When EuPd2Bi2 (P4/nmm) is calculated with r2SCAN+rVV10, the largest spin moment within a sphere is 6.89 μB.

We ran r²SCAN on WMoMn2P4 (P-6m2) and found that its largest spin moment within a sphere is 2.70 μB, its mean spin splitting in the top 1 eV of filled states is 0.042 eV, its mean spin splitting in the bottom 1 eV of empty states is 0.038 eV, its largest spin polarisation of a current is 0.0 % and its best other order less best altermagnet is 15 meV per magnetic atom.

When K2CuPdF6 (I4/mmm) is calculated with r2SCAN+U, the largest spin moment within a sphere is 1.32 μB.

When Mg11Mn2O13 (Immm) is calculated with r2SCAN+U, the largest spin moment within a sphere is 4.15 μB.

When Rb2PbPuTe4 (P2/m) is calculated with r2SCAN+rVV10, the largest spin moment within a sphere is 4.60 μB.

When LaMnInSe3 (Cmcm) is calculated with r2SCAN+rVV10, the largest spin moment within a sphere is 4.13 μB.

When Ba6Ca2RuIr3O18 (Cm) is calculated with r²SCAN, the largest spin moment within a sphere is 1.36 μB.

When NaCeNiF6 (P-31c) is calculated with r2SCAN+U, the largest spin moment within a sphere is 1.75 μB.

We ran r²SCAN on KMnIrO6 (P312) and found that its largest spin moment within a sphere is 2.30 μB.

We ran r2SCAN+U on CaCoAs2O7 (P21/c) and found that its largest spin moment within a sphere is 2.58 μB and its best other order less best altermagnet is -0.8 meV per magnetic atom.

When FeRhNbO6 (P42nm) is calculated with r2SCAN+U, the largest spin moment within a sphere is 3.96 μB and the best other order less best altermagnet is -16 meV per magnetic atom.

When CoCrS2 (P-4m2) is calculated with r2SCAN+rVV10, the largest spin moment within a sphere is 2.61 μB.